DFT results

C$_{10}$H$_{16}$N$_2$O$_8$ (P-1, No. 2) by r2SCAN+rVV10 => vibrational entropy (50 K) 43 J/(mol K), vibrational entropy (100 K) 126 J/(mol K), vibrational entropy (200 K) 270 J/(mol K), vibrational entropy (298 K) 385 J/(mol K), vibrational entropy (600 K) 688 J/(mol K), vibrational entropy (1000 K) 1004 J/(mol K)
amorphous Co88B12 by r²SCAN (remark: a learned potential made the glass) => vibrational entropy at 300 K 3.27 k_B per atom, zero-point energy 43.7 meV/atom
K1 Mn1 S3 U1 (Cmcm, No. 63) by r²SCAN => energy above hull 13 meV/atom, cohesive energy 4.65 eV/atom, states at Fermi level 0.19 per eV per atom, unenhanced Sommerfeld coefficient 2.76 mJ/(mol K²), density 4.66 g/cm³, formation energy with spin-orbit coupling -1.571 eV/atom
O7 Sc2 Ti2 (C2/m, No. 12) by r2SCAN, harmonic => ratio of the lowest phonon gap's upper edge to its lower (1 if there is no gap) by r2SCAN 1.02, zero-point energy by r2SCAN 72.0 meV per atom, vibrational entropy at 298 K by r2SCAN 194 J/(mol K)
Heusler TiRu$_2$Sn (Fm-3m, No. 225) by GGA-PBEsol => lowest optical phonon at the zone centre (negative if imaginary) 212.3 cm⁻¹, mean linear thermal expansion coefficient at 300 K 7.137 10⁻⁶/K, mean Grüneisen parameter at 300 K 1.916, heat capacity at constant pressure at 300 K 93.92 J/(mol K), entropy at 298.15 K 115.72 J/(mol K)
Au1 In1 O2 (R-3m, No. 166) by r²SCAN => vibrational entropy (50 K) 15.6 J/(mol K), vibrational entropy (100 K) 38.4 J/(mol K), vibrational entropy (200 K) 76.8 J/(mol K), vibrational entropy (298 K) 106.8 J/(mol K), vibrational entropy (600 K) 168.8 J/(mol K), vibrational entropy (1000 K) 218.0 J/(mol K)
Hf1 Ru1 Si1 (P-62m, No. 189) by r²SCAN => energy above hull 12 meV/atom, cohesive energy 6.76 eV/atom, states at Fermi level 0.38 per eV per atom, unenhanced Sommerfeld coefficient 2.73 mJ/(mol K²), density 10.98 g/cm³, formation energy with spin-orbit coupling -0.984 eV/atom
amorphous HfScSiAlON (23.3 at.% Hf, 9.2 at.% Sc, 5.6 at.% Si, 2 at.% Al, 29.9 at.% O and 29.9 at.% N) by r2SCAN+rVV10 (remark: a learned potential made the glass) => vibrational entropy at 300 K 2.24 k_B per atom, zero-point energy 74.8 meV/atom
Ca2 Co1 Nb1 O6 (P2$_1$/c, No. 14) by r2SCAN+U => isochoric heat capacity (50 K) 18 J/(mol K), isochoric heat capacity (100 K) 69 J/(mol K), isochoric heat capacity (200 K) 148 J/(mol K), isochoric heat capacity (298 K) 190 J/(mol K), isochoric heat capacity (600 K) 231 J/(mol K), isochoric heat capacity (1000 K) 242 J/(mol K)
CaMgPd5P2 (P4/mmm) by r²SCAN => energy above hull 0.0 meV/atom, cohesive energy 4.30 eV/atom, states at Fermi level 0.23 per eV per atom, unenhanced Sommerfeld coefficient 4.95 mJ/(mol K²), density 7.71 g/cm³
Ag2 In1 Sc1 Se4 (I-4, No. 82) by r2SCAN+rVV10 => vibrational entropy (50 K) 81.6 J/(mol K), vibrational entropy (100 K) 163.2 J/(mol K), vibrational entropy (200 K) 277.6 J/(mol K), vibrational entropy (298 K) 352.0 J/(mol K), vibrational entropy (600 K) 488.0 J/(mol K), vibrational entropy (1000 K) 589.6 J/(mol K)
Au1 Ni1 P2 Sr2 (P-6m2, No. 187) by PBEsol+DMFT => electronic heat capacity coefficient γ 5.460 mJ/(mol K²)
Fe1 Hf2 Zn3 (R-3m, No. 166) by PBEsol+DMFT => electronic heat capacity coefficient γ 18.510 mJ/(mol K²)
Ga1 Mg2 Pd8 (C2/m, No. 12) by r²SCAN => energy above hull 39 meV/atom, cohesive energy 4.04 eV/atom, states at Fermi level 0.30 per eV per atom, unenhanced Sommerfeld coefficient 7.9 mJ/(mol K²), density 9.70 g/cm³
Nb1 P1 Ti1 (Pnma, No. 62) by r²SCAN => energy above hull 40 meV/atom, cohesive energy 5.89 eV/atom, states at Fermi level 0.46 per eV per atom, unenhanced Sommerfeld coefficient 3.27 mJ/(mol K²), density 6.14 g/cm³
RuCu3Al5 (I-4m2) by PBEsol+DMFT => electronic heat capacity coefficient γ 12.294 mJ/(mol K²)
ZrRhCuSi2 (I-4m2) by r²SCAN => energy above hull 0.0 meV/atom, cohesive energy 5.66 eV/atom, states at Fermi level 0.46 per eV per atom, unenhanced Sommerfeld coefficient 5.45 mJ/(mol K²), density 7.08 g/cm³
Ag1 B2 Cu1 S4 (I-4, No. 82) by GGA-PBEsol => mean linear thermal expansion coefficient at 300 K 7.630 10⁻⁶/K, mean Grüneisen parameter at 300 K 1.180, heat capacity at constant pressure at 300 K 160.16 J/(mol K), entropy at 298.15 K 183.28 J/(mol K)
ScCd3 (P63/mmc) by r²SCAN => energy above hull 0.0 meV/atom, cohesive energy 2.05 eV/atom, states at Fermi level 0.56 per eV per atom, unenhanced Sommerfeld coefficient 5.32 mJ/(mol K²), density 7.52 g/cm³
TiNbCo4 (F-43m), 1 + 1 superlattice by PBEsol+DMFT => electronic heat capacity coefficient γ 36.924 mJ/(mol K²)
Cu1 S2 Sc1 (P3m1, No. 156) by r²SCAN => vibrational entropy (50 K) 9.6 J/(mol K), vibrational entropy (100 K) 34.0 J/(mol K), vibrational entropy (200 K) 81.2 J/(mol K), vibrational entropy (298 K) 115.6 J/(mol K), vibrational entropy (600 K) 181.6 J/(mol K), vibrational entropy (1000 K) 232.0 J/(mol K)
Co1 Fe5 Si2 (P-4m2, No. 115) by r²SCAN => energy above hull 11 meV/atom, cohesive energy 4.93 eV/atom, states at Fermi level 0.57 per eV per atom, unenhanced Sommerfeld coefficient 10.80 mJ/(mol K²), density 7.44 g/cm³
As2 Mo2 P1 (Amm2, No. 38) by PBEsol+DMFT => electronic heat capacity coefficient γ 3.560 mJ/(mol K²)
Co1 Pt1 Rh1 W1 (Pma2, No. 28), 2 + 2 superlattice by PBEsol+DMFT => electronic heat capacity coefficient γ 11.192 mJ/(mol K²)